{"compound": "CmSCl", "space_group": "No. 14", "method": "r2SCAN+rVV10", "hole effective mass along c [m_0]": 0.39, "m*_h,b [m_0]": 3.8}
{"compound": "NbV6Ru5", "space_group": "Cmmm", "method": "r²SCAN", "volume per atom [Å3/atom]": 13.7}
{"compound": "W2CdLi2O8", "space_group": "No. 2", "method": "r2SCAN + SOC", "magnitude of the valence-band spin splitting [meV]": 0.00, "VB spin-splitting coefficient α [eV Å]": 0.00, "spin-splitting energy ΔE (CB) [meV]": 0.00, "CB spin-splitting coefficient α [eV Å]": 0.00}
{"compound": "NbLa3O7", "space_group": "No. 20", "method": "r²SCAN", "electron effective mass along c [m_0]": 0.73, "electron effective mass along [010] [m_0]": 2.0, "effective mass of electrons along the crystallographic a axis [m_0]": 3.9}
{"compound": "As2Te2Se", "space_group": "R-3m", "system": "Se vacancy", "method": "DD-RSH-CAM", "remark": "further charges may be stable", "(2+/0) thermodynamic transition level above the valence band edge [eV]": 0.54, "(2+/0) thermodynamic transition level below the conduction band edge [eV]": 0.11}
{"compound": "PbS(111) [Fm-3m]/Cu3PSe4(010) [Pmn21] heterojunction", "method": "r2SCAN+rVV10 with HSE06 band edges", "VBO (PbS relative to Cu3PSe4) [eV]": 0.81}
{"compound": "BiIn2GaTe6", "space_group": "Cm", "method": "rev-vdW-DF2", "formation energy from the elements [eV/atom]": -0.22}
{"compound": "In2ScAg3Te6", "space_group": "No. 5", "method": "r²SCAN", "remark": "without LO-TO splitting", "highest optical phonon frequency at Γ [1/cm]": 233}
{"compound": "Zn3Te2Se", "space_group": "Cc", "method": "r2SCAN+rVV10", "net spin moment [μB/atom]": 0.00}
{"compound": "Ag2Pt3Pd3", "space_group": "No. 12", "method": "PET-MAD-S 1.6 (machine-learned potential)", "bulk modulus B [GPa]": 175}
{"compound": "C18H18N4NiO6", "space_group": "No. 2", "method": "r2SCAN+rVV10", "energy above hull (E_hull) [meV per atom]": 156, "cohesive energy per atom [eV/atom]": 5.06, "mass density [g cm⁻³]": 1.71}
{"compound": "InPd2Ca2", "space_group": "No. 15", "method": "r²SCAN", "√⟨u_a²⟩ of In at 298 K [Å]": 0.100, "rms displacement of In along the b axis at 298 K [Å]": 0.103, "rms vibrational amplitude of indium in the c direction at 298 K [Å]": 0.090}
{"compound": "Nb0.68La0.32O2.18 glass", "method": "r2SCAN+rVV10", "remark": "a learned potential made the glass; this method failed its lab check; its conductivities tend to be low", "Allen-Feldman thermal conductivity at 300 K [W/(m·K)]": 0.684, "thermal diffusivity a (T = 300 K) [mm²/s]": 0.320}
{"compound": "PaCuTlS3", "space_group": "No. 63", "method": "r²SCAN", "net spin moment [μB/atom]": 0.00}
{"compound": "Ca3SiO(110) [Pnma] covered by W(110) [Im-3m], coincidence cell 3", "method": "r2SCAN+rVV10", "remark": "this method failed a lab check: work of separation", "ideal work of separation [J/m2]": 2.07}
{"compound": "GaIr3Y2", "space_group": "No. 166", "system": "Ge atom occupying a Ga lattice site, 1 in 4", "method": "LDA", "DOS near E_F (about ±0.4 eV) [states/eV per atom]": 0.611}